Rb2CuSb (Cmcm, No. 63) by r2SCAN+rVV10 → unit-cell volume (16 atoms) 563.5 Å³
LaFeCuAl5 (Imm2, No. 44) by DFT-r2SCAN → volume of the unit cell 277.3 Å³, number of formula units Z 2, volume per atom 17.33 Å³
Ni2GaSi (P4/mmm, No. 123) by DFT-r2SCAN → unit cell volume (4 atoms) 45.64 Å³
Ag3AuS2 (R32, No. 155) by PET-OMAD-S+D3(BJ) (machine-learned potential) → unit cell volume (hexagonal axes, 18 atoms) 392.5 Å³